Calculated properties

* Ni5RhIn3Sn3 in Pmm2: DFT-r2SCAN unit-cell volume (12 atoms) 209.3 Å³, volume per atom 17.44 Å³
* zinc-blende ZnS in F4̄3m: MS2 volume of the conventional unit cell (Z = 4) 156.9 Å³
* CO in Pnma: PBEsol+D3(BJ) (remark: doubtful: it relaxed to a cell whose proportions differ from the given one's by over 8%) unit cell volume 164.7 Å³, number of formula units Z 4
* monoclinic gallium vanadate in P2/c: DFT-HSE06 unit cell volume (12 atoms) 115.2 Å³
* AgCuPt in P3m1: DFT-PBEsol unit-cell volume (3 atoms) 43.09 Å³, volume per atom 14.36 Å³
* monoclinic Cr₆C in C2/m: DFT-r2SCAN volume of the unit cell 165.8 Å³, number of atoms in the cell 14
* rhombohedral ordered Si₀.₁₂₅Ge₀.₈₇₅ in R3: DFT-r2SCAN volume of the conventional unit cell (hexagonal axes, 24 atoms) 497.4 Å³, volume per atom 20.73 Å³
* tetragonal Y₃Cu₂Au in P4/mmm: PET-MAD-S 1.6 (machine-learned potential) conventional cell volume 129.7 Å³, number of atoms in the cell 6
* monoclinic BeZnCd₄Te₆ in Cm: DFT-r2SCAN cell volume V (24 atoms) 758.8 Å³
* tetragonal Ti₂Fe in I4/mmm: DFT-PBEsol volume of the unit cell (6 atoms) 82.25 Å³, volume per atom 13.71 Å³
* cubic CdPd₂Zn in Fm3̄m: DFT-PBEsol unit cell volume 243.2 Å³, number of formula units Z 4
* rhombohedral TiV₂MoO₆ in R3: DFT-PBEsol cell volume (hexagonal axes, Z = 3) 297.0 Å³
* monoclinic MnCo₂Ni₈ in C2/m: DFT-r2SCAN unit cell volume 237.8 Å³, number of formula units Z 2, volume per atom 10.81 Å³
* rhombohedral Ti₂W₃ in R3̄m: DFT-PBEsol volume of the conventional unit cell (hexagonal axes, Z = 3) 234.2 Å³
* rhombohedral CrMo₃Ru₂ in R3̄m: DFT-HSE06 unit cell volume (hexagonal axes, 18 atoms) 258.4 Å³
* Ga2GeTe in I-42d: DFT-HSE06 unit cell volume (Z = 4) 428.3 Å³
* orthorhombic GeSi₃ in Cmcm: DFT-PBEsol conventional cell volume 336.8 Å³, number of formula units Z 4
* cubic MgHfIrGa in F4̄3m: TM conventional cell volume 255.1 Å³, number of formula units Z 4, volume per atom 15.94 Å³
* trigonal In₂SiTe₅ in P3̄m1: r2SCAN+rVV10 cell volume V 259.5 Å³, number of atoms in the cell 8
* cubic Hf₃Co in Pm3̄n: BEEF-vdW unit-cell volume 151.2 Å³, number of formula units Z 2
* rock-salt RbBr in Fm-3m: PET-OMAD-S (machine-learned potential) unit-cell volume 320.7 Å³, number of atoms in the cell 8, volume per atom 40.09 Å³
* half-Heusler titanium nickel tin: PET-OMat-S (machine-learned potential) conventional cell volume 210.2 Å³, number of atoms in the cell 12, volume per atom 17.52 Å³
* tetragonal Ta₂OsIr₂NiZn₂ in P4̄m2: DFT-r2SCAN (remark: doubtful: it relaxed to a cell whose proportions differ from the given one's by over 8%) volume of the conventional unit cell (8 atoms) 115.8 Å³
* tetragonal Zn₃BeSe₄ in I4̄2m: r2SCAN+rVV10 conventional cell volume (Z = 2) 335.2 Å³